compound	symmetry	case	theory	remark	result	lab value
La4O2S12Ti5	Amm2	-	r²SCAN shifted to the HSE06 gap	-	calculated optical absorption onset relative to E_g 0.15 eV; direct-transition absorption onset at α = 10 × 10⁴ cm⁻¹ 1.49 eV; absorption coefficient at 589 nm from direct transitions 31 per μm; ideal solar cell efficiency for a 0.5 μm thick absorber with direct absorption only 27.5 %	-
AuHoIn	P-62m	-	r2SCAN	-	L* 80; CIELAB a* -2; CIE 1976 b* coordinate 9; C*_ab 9	-
As4HfPd4Ti2	Pm	-	HSE06 with spin–orbit coupling	-	intrinsic S at T = 300 K along the principal axis with the smallest σ -12 μV/K; intrinsic S at T = 600 K along the principal axis with the smallest σ -19 μV/K; intrinsic S at T = 900 K along the principal axis with the smallest σ -23 μV/K	-
Fe6GeY12	Im-3	-	r2SCAN	-	V_zz(Y) -6.95 ×10²¹ V/m²; Y quadrupolar asymmetry parameter η_Q 0.34; V_zz(Fe) -5.12 ×10²¹ V/m²; Fe quadrupolar asymmetry parameter η_Q 0.29; V_zz(Ge) 0.00 ×10²¹ V/m²	-
(100)-oriented As2Hf3 surface	Pnma	-	r2SCAN	-	work function Φ 4.02 eV	-
Br5NaNp	C2/c	-	r²SCAN+rVV10	-	net spin moment 0.00 μ_B/atom	-
La2Zr2O7	Fd-3m	Mg on La's site	DD-RSH-CAM	-	transition level ε(+2/+1) measured from the VBM 1.45 eV; transition level ε(+2/+1) measured down from the CBM 5.28 eV; transition level ε(+1/0) measured from the VBM 1.62 eV; transition level ε(+1/0) measured down from the CBM 5.11 eV; transition level ε(0/-1) measured from the VBM 1.70 eV; transition level ε(0/-1) measured down from the CBM 5.02 eV	-
Y2FeO4	I4/mmm	-	BEEF-vdW	-	calculated bandgap 0.00 eV	-
AgSnSr	Pnma	-	r2SCAN	-	4d-projected local density of states at the Fermi level per eV per strontium atom 0.49; 4d-projected local density of states at the Fermi level per eV per silver atom 0.095; 5s-projected local density of states at the Fermi level per eV per tin atom 0.026; 5p-projected local density of states at the Fermi level per eV per tin atom 0.90	-
epsilon-Bi2O3	-	-	r2SCAN	-	high-frequency dielectric constant 5.13; lattice contribution to the permittivity ε_latt 26.0; index of refraction 2.27; double refraction 0.203; normal-incidence reflectance below the band gap 0.150; α_el 12.6 Å³ per formula unit	Bi2O3 (α (bismite), P21/c): refractive index = 2.42 (at 589 nm)
Ga6Sc5Y	Immm	-	r2SCAN	-	L* 81; CIELAB a* 1; CIE 1976 b* coordinate 0.00; C*_ab 1	-
antiperovskite AlLa3N	Pm-3m	-	r²SCAN+rVV10	-	La 5d electron count per atom (filled states) 1.9; La 5d-band center vs. E_F (occupied states) -1.69 eV; La 4f electron count per atom (filled states) 0.2; La 4f-band center vs. E_F (occupied states) -1.89 eV; Al 3p electron count per atom (filled states) 2.2; Al 3p-band center vs. E_F (occupied states) -1.07 eV	-
BeGeN2	I-42d	antisite germanium on the nitrogen sublattice (Ge_N)	HSE06	-	transition level ε(0/-1) measured from the VBM 2.90 eV; transition level ε(0/-1) measured down from the CBM 1.56 eV	-
AgAu2In2Ni	P-4m2	-	HSE06	without LO-TO splitting	maximum zone-center phonon frequency (no LO-TO splitting) 165 cm-1	-
wittichenite BiCu3S3	-	hydrogen at an interstitial site (H_i)	r²SCAN with HSE06 band edges	-	transition level ε(+1/-1) measured from the VBM 0.97 eV; transition level ε(+1/-1) measured down from the CBM 0.74 eV	-
LaPt2	P6/mmm	-	r2SCAN	-	E_coh (SOC) 5.77 eV atom⁻¹	-